orthorhombic La2Ge5 (Cmmm); r²SCAN; volume of the conventional unit cell 663.3 Å³; number of atoms in the cell 28
Zr3TiTa2Ge4 (Amm2); GGA-PBEsol; cell volume 348.0 Å³; number of formula units Z 2
monoclinic Na2VS2F (C2/m); HSE06; volume of the conventional unit cell 197.8 Å³; number of formula units Z 2; volume per atom 16.48 Å³
tetragonal TaSi (I41md); LDA; volume of the conventional unit cell (8 atoms) 130.8 Å³
cubic EuOs4Sb12 (Im-3); r²SCAN+rVV10; volume of the conventional unit cell (34 atoms) 814.0 Å³
monoclinic C8H24In2N2 (P21/c); r²SCAN+D4; unit cell volume 696.3 Å³; number of atoms in the cell 72; volume per atom 9.671 Å³
cubic Li2ZnGe (F-43m); RPBE; conventional cell volume (Z = 4) 244.3 Å³
hexagonal TaP (P63/mmc); GGA-PBEsol; conventional cell volume (Z = 2) 61.61 Å³; volume per atom 15.40 Å³
Nb2PtAl3 (P63/mmc); HSE06; unit cell volume 185.8 Å³; number of formula units Z 2; volume per atom 15.49 Å³
rhombohedral Sr2AuAs (R-3m); r²SCAN; cell volume (hexagonal axes) 390.4 Å³; number of formula units Z 3; volume per atom 32.53 Å³
Ti7Sn4 (R-3m); MACE-MPA-0 (machine-learned potential); volume of the conventional unit cell (hexagonal axes, 33 atoms) 624.9 Å³
rhombohedral In3Al4P4Sb3 (R3m); HSE12; unit cell volume (hexagonal axes) 1093 Å³; number of atoms in the cell 42
rhombohedral SnZn4Te5 (R-3m); r²SCAN; volume of the unit cell (hexagonal axes) 750.2 Å³; number of atoms in the cell 30
tetragonal LaCoIn5 (P4/mmm); r²SCAN; volume of the conventional unit cell 164.0 Å³; number of formula units Z 1; volume per atom 23.43 Å³
tetragonal PbInN (P4/nmm); LDA; volume of the conventional unit cell 116.6 Å³; number of formula units Z 2; volume per atom 19.44 Å³
CoNi3Mn2 (P3m1); MACE-MPA-0 (machine-learned potential); cell volume V 66.78 Å³; number of atoms in the cell 6